formula & symmetry & method & remark & net moment [μB/formula unit] \\
\hline
GaMnZrC & P$\bar{6}$m2, no. 187 & r2SCAN & another spin order may be lower & 2.48 \\
Zn8Ge4Si4P15N & P1 & r2SCANh & - & 0.00 \\
InAgTi$_{2}$ & P4/mmm, no. 123 & HSE06 & another spin order may be lower & 2.02 \\
MoZrGe$_{4}$ & P4/mmm, no. 123 & PBEsol & - & 0.00 \\